YZr6Sn4 (R-3m) | DFT-r2SCAN | Vzz at the Y nucleus -6.33 ×10²¹ V/m² | EFG asymmetry (Y) 0.00 | Vzz at the Zr nucleus -3.20 ×10²¹ V/m² | EFG asymmetry (Zr) 0.32 | Zr quadrupolar coupling magnitude 13.6 MHz | position of the highest-frequency peak in the zirconium NQR spectrum 4.00 MHz
CaPtSn (P-62m) | DFT-r2SCAN | Vzz at the Ca nucleus -1.30 ×10²¹ V/m² | EFG asymmetry (Ca) 0.04 | Ca quadrupolar coupling magnitude 1.28 MHz | position of the highest-frequency peak in the calcium NQR spectrum 0.274 MHz | Vzz at the Sn nucleus 6.61 ×10²¹ V/m² | EFG asymmetry (Sn) 0.41
Pd3PtBi2 (Immm) | DFT-r2SCAN | Vzz at the Bi nucleus -14.9 ×10²¹ V/m² | EFG asymmetry (Bi) 0.28 | Bi quadrupolar coupling magnitude 152 MHz | position of the highest-frequency peak in the bismuth NQR spectrum 25.2 MHz
CaZn2Ga3 (P6/mmm) | DFT-r2SCAN | Vzz at the Ca nucleus 0.79 ×10²¹ V/m² | EFG asymmetry (Ca) 0.00 | Ca quadrupolar coupling magnitude 0.781 MHz | position of the highest-frequency peak in the calcium NQR spectrum 0.167 MHz | Vzz at the Zn nucleus -3.47 ×10²¹ V/m² | EFG asymmetry (Zn) 0.00
Ta6Mo5Pd (Immm) | DFT-r2SCAN | Vzz at the Pd nucleus 1.79 ×10²¹ V/m² | EFG asymmetry (Pd) 0.48 | Pd quadrupolar coupling magnitude 28.5 MHz | position of the highest-frequency peak in the palladium NQR spectrum 8.21 MHz
Ba6Ge2ON (Fm-3m) | r2SCAN+rVV10 | Vzz at the Ba nucleus -25.1 ×10²¹ V/m² | EFG asymmetry (Ba) 0.00 | Ba quadrupolar coupling magnitude 143 MHz | position of the highest-frequency peak in the barium NQR spectrum 71.6 MHz | Vzz at the Ge nucleus 0.00 ×10²¹ V/m² | Vzz at the O nucleus 0.00 ×10²¹ V/m²
YGa2Ge2 (P-3m1) | DFT-r2SCAN | Vzz at the Ge nucleus -3.83 ×10²¹ V/m² | EFG asymmetry (Ge) 0.00 | Ge quadrupolar coupling magnitude 18.1 MHz | position of the highest-frequency peak in the germanium NQR spectrum 3.02 MHz
Sc4PdAu3 (Pmmm) | DFT-r2SCAN | Vzz at the Pd nucleus 1.16 ×10²¹ V/m² | Pd quadrupolar coupling magnitude 18.6 MHz | position of the highest-frequency peak in the palladium NQR spectrum 5.50 MHz
Rb2CrCl3F (Immm) | r2SCAN+U+rVV10 | Vzz at the Rb nucleus 2.23 ×10²¹ V/m² | EFG asymmetry (Rb) 0.51 | Rb quadrupolar coupling magnitude 7.21 MHz | position of the highest-frequency peak in the rubidium NQR spectrum 3.76 MHz | Vzz at the Cr nucleus 8.82 ×10²¹ V/m² | EFG asymmetry (Cr) 0.15
Sc4ZrPd (P4/mmm) | DFT-r2SCAN | Vzz at the Zr nucleus 3.74 ×10²¹ V/m² | EFG asymmetry (Zr) 0.00 | Zr quadrupolar coupling magnitude 15.9 MHz | position of the highest-frequency peak in the zirconium NQR spectrum 4.77 MHz | Vzz at the Pd nucleus -3.96 ×10²¹ V/m² | EFG asymmetry (Pd) 0.00
BaMgGa2Al2 (P-3m1) | DFT-r2SCAN | Vzz at the Ba nucleus -3.65 ×10²¹ V/m² | EFG asymmetry (Ba) 0.00 | Ba quadrupolar coupling magnitude 20.8 MHz | position of the highest-frequency peak in the barium NQR spectrum 10.4 MHz | Vzz at the Mg nucleus 0.07 ×10²¹ V/m² | EFG asymmetry (Mg) 0.00
TiAg4 (I4/m) | DFT-r2SCAN | Vzz at the Ti nucleus -0.12 ×10²¹ V/m² | EFG asymmetry (Ti) 0.00 | Ti quadrupolar coupling magnitude 0.726 MHz | position of the highest-frequency peak in the titanium NQR spectrum 0.156 MHz | Vzz at the Ag nucleus -3.00 ×10²¹ V/m² | EFG asymmetry (Ag) 0.12
NiPt2B (Pnma) | DFT-r2SCAN | Vzz at the B nucleus -0.57 ×10²¹ V/m² | EFG asymmetry (B) 0.33
Ca5AgZn4 (P4/mmm) | DFT-r2SCAN | Vzz at the Ag nucleus -2.00 ×10²¹ V/m² | EFG asymmetry (Ag) 0.00
Hf3Cu2Zn9 (Immm) | DFT-r2SCAN | Vzz at the Cu nucleus -1.36 ×10²¹ V/m² | EFG asymmetry (Cu) 0.16 | Cu quadrupolar coupling magnitude 7.23 MHz | position of the highest-frequency peak in the copper NQR spectrum 3.63 MHz
RaCo2N2 (I4/mcm) | DFT-r2SCAN | Vzz at the Ra nucleus -19.7 ×10²¹ V/m² | EFG asymmetry (Ra) 0.05 | Vzz at the Co nucleus -3.42 ×10²¹ V/m² | EFG asymmetry (Co) 0.28 | Co quadrupolar coupling magnitude 34.8 MHz | position of the highest-frequency peak in the cobalt NQR spectrum 7.39 MHz
Ca4Ga2Ge5 (P2/m) | DFT-r2SCAN | Vzz at the Ga nucleus 5.52 ×10²¹ V/m² | EFG asymmetry (Ga) 0.95 | Ga quadrupolar coupling magnitude 22.8 MHz | position of the highest-frequency peak in the gallium NQR spectrum 13.0 MHz
CaPtAuAl2 (P4/nmm) | DFT-r2SCAN | Vzz at the Ca nucleus 1.25 ×10²¹ V/m² | EFG asymmetry (Ca) 0.00 | Ca quadrupolar coupling magnitude 1.24 MHz | position of the highest-frequency peak in the calcium NQR spectrum 0.265 MHz
YCoZn (C2/m) | DFT-r2SCAN | Vzz at the Y nucleus 3.11 ×10²¹ V/m² | EFG asymmetry (Y) 0.76 | Vzz at the Co nucleus 3.73 ×10²¹ V/m² | EFG asymmetry (Co) 0.24 | Co quadrupolar coupling magnitude 37.9 MHz | position of the highest-frequency peak in the cobalt NQR spectrum 8.06 MHz
CuPdO2 (Pmmm) | r2SCAN+U | Vzz at the Cu nucleus 2.11 ×10²¹ V/m² | EFG asymmetry (Cu) 0.69 | Cu quadrupolar coupling magnitude 11.2 MHz | position of the highest-frequency peak in the copper NQR spectrum 6.03 MHz | Vzz at the O nucleus -2.23 ×10²¹ V/m² | EFG asymmetry (O) 0.06
Sr10RhRu4O20 (I4/m) | DFT-r2SCAN | Vzz at the Rh nucleus -5.45 ×10²¹ V/m² | EFG asymmetry (Rh) 0.00 | Vzz at the Ru nucleus 4.97 ×10²¹ V/m² | EFG asymmetry (Ru) 0.18 | Ru quadrupolar coupling magnitude 55.3 MHz | position of the highest-frequency peak in the ruthenium NQR spectrum 16.5 MHz
Tl2Ni(SeO4)2·6H2O (P21/c) | r2SCAN+U | Vzz at the Se nucleus -1.57 ×10²¹ V/m² | EFG asymmetry (Se) 0.61
NiO2 (R-3m) | r2SCAN+U+rVV10 | Vzz at the Ni nucleus -2.00 ×10²¹ V/m² | EFG asymmetry (Ni) 0.00 | Ni quadrupolar coupling magnitude 7.83 MHz | position of the highest-frequency peak in the nickel NQR spectrum 3.92 MHz | Vzz at the O nucleus -3.99 ×10²¹ V/m² | EFG asymmetry (O) 0.00
C34H42Cl2N2 (P-1) | r2SCAN+rVV10 | Vzz at the N nucleus -10.6 ×10²¹ V/m² | EFG asymmetry (N) 0.18 | N quadrupolar coupling magnitude 5.22 MHz | position of the highest-frequency peak in the nitrogen NQR spectrum 4.15 MHz | Vzz at the Cl nucleus 34.7 ×10²¹ V/m² | EFG asymmetry (Cl) 0.11